First-principles data

Crystal & Space group & Theory & Specific isochoric heat capacity c$_v$ at T = 298 K [kJ/(kg K)] \\
\hline
MgCuAgF6 & P-31c, trigonal & r2SCAN & 0.619 \\
ordered Hf$_{0.5}$Zr$_{0.5}$O$_2$ & P-4m2, no. 115 & r2SCAN & 0.339 \\
Ag4P2S7 & C2/c & r2SCAN & 0.401 \\
SnSc$_2$MnO$_6$ & R3, no. 146 & r²SCAN+U & 0.538 \\